Calculated properties

monoclinic Ba$_3$Hf$_3$AsP$_5$ (Cm, monoclinic) by HSE06 hybrid DFT => unit cell volume (Z = 2) 595.7 Å³
trigonal V$_6$AlSn (P3, trigonal) by r2SCAN meta-GGA => unit cell volume 345.7 Å³, number of formula units Z 3, volume per atom 14.41 Å³
monoclinic Y$_6$InGe$_2$Se$_3$ (C2/m, monoclinic) by r²SCAN+rVV10 => unit cell volume (24 atoms) 607.0 Å³
trigonal Be$_2$BiBr (P3m1, trigonal) by DFT-LDA => unit cell volume 87.64 Å³, number of atoms in the cell 4, volume per atom 21.91 Å³
Rb2W4O13 (Pbcm) by r2SCAN meta-GGA => unit cell volume (Z = 4) 1104 Å³, volume per atom 14.53 Å³
orthorhombic La2Au2AlInGa4 (Pmm2) by DFT (PBEsol) => unit cell volume 208.4 Å³, number of formula units Z 1
triclinic C$_6$H$_{18}$N$_8$O$_6$S$_2$ (P$\bar{1}$, triclinic) by rVV10 => unit cell volume 363.8 Å³, number of formula units Z 1
rhombohedral InAsO$_3$ (R$\bar{3}$, rhombohedral) by r²SCAN+rVV10 => unit cell volume (hexagonal axes) 447.3 Å³, number of formula units Z 6
orthorhombic SnTe (Fmmm, orthorhombic) by r²SCAN+rVV10 => unit cell volume (16 atoms) 521.2 Å³
RhPt (P4/nmm) by HSE06 hybrid DFT => unit cell volume 57.29 Å³, number of atoms in the cell 4
hexagonal AuCd (P$\bar{6}$m2, hexagonal) by PET-MAD-S 1.6 (machine-learned potential) (remark: doubtful: it relaxed to a cell whose proportions differ from the given one's by over 8%) => unit cell volume 38.59 Å³, number of formula units Z 1
CsLi3Ta4Se12 (Im-3) by N12 => unit cell volume (40 atoms) 883.8 Å³
orthorhombic SrAu$_2$Ge$_2$ (Fmmm, orthorhombic) by PET-MAD-S 1.6 (machine-learned potential) => unit cell volume (20 atoms) 428.4 Å³
trigonal NiIrGa$_3$ (P3m1, trigonal) by r2SCAN meta-GGA => unit cell volume (Z = 1) 74.05 Å³
rock-salt PbSe (Fm-3m) by PET-OMAD-S (machine-learned potential) => unit cell volume 227.5 Å³, number of atoms in the cell 8
orthorhombic LiMgVO$_4$ (Cmcm, orthorhombic) by PET-OMAD-S (machine-learned potential) => unit cell volume 299.4 Å³, number of formula units Z 4
monoclinic C$_{12}$H$_8$N$_2$O$_4$S$_2$ (C2/c, monoclinic) by r²SCAN+rVV10 => unit cell volume (112 atoms) 1221 Å³, volume per atom 10.90 Å³
monoclinic Si$_2$OCl$_6$ (C2/c, monoclinic) by r²SCAN+rVV10 => unit cell volume (36 atoms) 965.2 Å³
Cu4FeTiO6 (C2/m) by r²SCAN+U => unit cell volume 561.6 Å³, number of atoms in the cell 48, volume per atom 11.70 Å³
hexagonal ZrNiCuAl (P6$_3$mc, hexagonal) by HSE06 hybrid DFT => unit cell volume (Z = 2) 119.3 Å³
Ca2Pt2Zn (Immm) by r2SCAN meta-GGA => unit cell volume 208.5 Å³, number of formula units Z 2
tetragonal Mn$_2$AlZn (P4/mmm, tetragonal) by DFT (PBEsol) => unit cell volume (4 atoms) 50.10 Å³
trigonal In$_4$Ga$_2$P$_3$As$_3$ (P3m1, trigonal) by DFT-LDA => unit cell volume (12 atoms) 293.6 Å³
rhombohedral AgNa$_2$BiBr$_6$ (R3, rhombohedral) by DFT (PBEsol) => unit cell volume (hexagonal axes, Z = 3) 898.0 Å³